Computed values

| compound | symmetry | functional | remark | M_tot [μB per formula unit] |
|---|---|---|---|---|
| rhombohedral InRh(BO3)2 | R-3 | r²SCAN | - | 0.00 |
| Cu2MgSnSe4 | I-42m | r²SCAN+rVV10 | - | 0.00 |
| orthorhombic RuRhCo6 | Pmm2 | WC | another spin order may be lower | 8.90 |
| orthorhombic Ti4NiC2 | Cmcm | r²SCAN | - | 0.00 |
| trigonal NiSi2Sb | P-3 | r²SCAN+rVV10 | - | 0.00 |
| monoclinic Rb2Np2SnSe6 | C2/m | r²SCAN+rVV10 | - | 0.00 |
| tetragonal CdZn2BeTe4 | I-42m | r²SCAN+rVV10 | - | 0.00 |
| orthorhombic Tl2TcOF5 | Fmm2 | r²SCAN+rVV10 | - | 2.00 |
| hexagonal CoAl7 | P-6m2 | GGA-PBEsol | - | 0.35 |
| rhombohedral Mn2NH | R-3m | r²SCAN | - | 0.00 |
| SrCuMg30O32 | P4/mmm | r²SCAN+U | - | 1.00 |
| SrSnN2 | R-3m | HSE | - | 0.00 |